| compound | space group | case | method | remark | result | observed |
|---|---|---|---|---|---|---|
| Cd5S3SeTe | R3m | - | PBEsol | - | lowest ω_opt(Γ) (< 0 if imaginary) 21.93 1/cm | - |
| Cs3FeBr5 | I4/mcm | - | r2SCAN+U+rVV10 | - | stiffness coefficient c11 21.0 GPa; stiffness coefficient c12 8.1 GPa; stiffness coefficient c13 11.8 GPa; stiffness coefficient c33 23.0 GPa; stiffness coefficient c44 11.7 GPa; stiffness coefficient c66 8.9 GPa | - |
| Mg2SnVO6 | P1 | - | r2SCAN+U | - | mean Mg on-site force constant 175 N/m; mean Sn on-site force constant 422 N/m; mean V on-site force constant 369 N/m; mean O on-site force constant 216 N/m | - |
| V4InAl | P4/mmm | - | r2SCAN | - | ε″ (interband, 3 eV) 22; ε″ (interband, 5 eV) 8.4 | - |
| Th3P4-type La3S4 | - | - | vdW-DF3-opt2 | - | bulk modulus K 83 GPa | bulk modulus = 74 GPa |
| orthorhombic GaMo4Se8 | Imm2 | - | r2SCAN shifted to the HSE06 gap | - | refractive index n along [100] at λ = 589 nm 4.09; refractive index for 589 nm light polarised parallel to the b-axis 4.04; refractive index n in the crystallographic c direction at λ = 589 nm 3.98 | - |
| tetragonal Sr2ZnIn7 | P-4m2 | - | r2SCAN | - | Drude plasma energy ħΩ_p 4.42 eV; Fermi velocity v_F (rms) 9.09 ×10⁵ m/s; bulk resistivity × electron mean free path 24.4 ×10⁻¹⁶ Ω m²; smallest principal plasma frequency 2.46 eV; maximum plasma frequency 5.13 eV; product of resistivity and electron mean free path along the most favourable axis 18.8 ×10⁻¹⁶ Ω m² | - |
| tetragonal BaGa3Si | I4mm | - | PET-MAD-S 1.6 (machine-learned potential) | - | cell volume per atom 21.8 Å³ per atom | - |
| rhombohedral YMg3Rh8 | R3m | - | r2SCAN | - | cell volume per atom 16.3 Å³ per atom | - |
| BaAgAs | P63/mmc | holes | HSE06 + spin-orbit coupling | - | (S²σ/τ)_max at T = 300 K subject to abs(S) ≥ 100 μV/K 2.6 ×10¹⁰ W/(m K² s) | - |
| Sc2Ni4Al3 | Cmce | Sc 2p3/2 core level | HSE06 | - | binding energy below the Fermi energy 398.40 eV | - |
| rhombohedral Sr3Ni2O6 | R-3c | - | r2SCAN+U shifted to the HSE06 gap | - | n_o(589 nm) 2.27; refractive index n in the crystallographic c direction at λ = 589 nm 2.40 | - |
| cubic CaF2 | Fm-3m | -1.5% axial strain in the [110] direction | LDA | - | calculated energy band gap 6.98 eV | unstrained CaF2 (Fm-3m): band gap = 12.6 eV |
| Cs3TlCe2Te6 | C2/m | - | r2SCAN+rVV10 shifted to the HSE06 gap | - | refractive index for 589 nm light polarised parallel to the b-axis 2.56; refractive index n along [100] at λ = 589 nm 2.60; refractive index at 589 nm normal to the ab plane 2.75 | - |
| Hf2ZrMo | P4/mmm | - | r2SCAN | - | Drude plasma energy ħΩ_p 5.21 eV; Fermi velocity v_F (rms) 3.77 ×10⁵ m/s; bulk resistivity × electron mean free path 7.24 ×10⁻¹⁶ Ω m²; smallest principal plasma frequency 3.92 eV; maximum plasma frequency 5.75 eV; product of resistivity and electron mean free path along the most favourable axis 5.85 ×10⁻¹⁶ Ω m² | - |
| tetragonal Cu6TaO8 | I422 | - | r2SCAN | - | cell volume per atom 12.7 Å³ per atom | - |
| cubic Ti4CN3 | Pm-3m | - | r2SCAN | without LO-TO splitting | ω_max(Γ) 618 1/cm | - |
| tetragonal Sc2HfRh9 | P4/mmm | - | r2SCAN | - | zz component of the Sc electric-field-gradient tensor in its principal axis system 0.08 ×10²¹ V/m²; quadrupole asymmetry parameter for scandium 0.00; magnitude of e²qQ/h at the Sc site 0.436 MHz; highest zero-field quadrupole resonance frequency of the Sc nuclei 0.093 MHz; zz component of the Hf electric-field-gradient tensor in its principal axis system -0.67 ×10²¹ V/m²; quadrupole asymmetry parameter for hafnium 0.00 | - |
| orthorhombic Mn2CoSi | Pmmm | - | r2SCAN | - | Mn–Co nearest-neighbor distance 2.48 Å; Mn–Si nearest-neighbor distance 2.48 Å | - |
| cubic RhPTe | P213 | - | MGGAC | - | electron effective mass m* 1.57 m0 | - |
| tetragonal LaAu2Al4Si | P4/nmm | - | r2SCAN | - | La 5d partial density of states at the Fermi level per eV per La atom 0.28; La 4f partial density of states at the Fermi level per eV per La atom 0.12; Au 5d partial density of states at the Fermi level per eV per Au atom 0.032; Al 3p partial density of states at the Fermi level per eV per Al atom 0.16; Si 3p partial density of states at the Fermi level per eV per Si atom 0.20 | - |
| monoclinic Ba3Pd3Pt | C2/m | - | r2SCAN | - | cell volume per atom 28.3 Å³ per atom | - |
| ZrCuSiAs-type LaZnAsO | - | - | r2SCAN + spin-orbit coupling | The undoped crystal's own electrons and holes change the coefficient by 10 μV/K or more up to 10¹⁸ per cm³ at 900 K, and the second set's often at heavier doping and lower temperature too. Those values hang on the gap, and on giving electrons and holes the same relaxation time. r2SCAN usually makes a gap too narrow. HSE06 gives these bands a gap of 1.21 eV | 600 K thermoelectric power (TEP) without doping -264 μV/K; 900 K thermoelectric power (TEP) without doping -176 μV/K | - |
| tetragonal ZnInGaTe4 | I-4 | - | r2SCAN | - | largest principal value of the r2SCAN BTE lattice thermal conductivity tensor at 300 K 4.62 W/(m K) | - |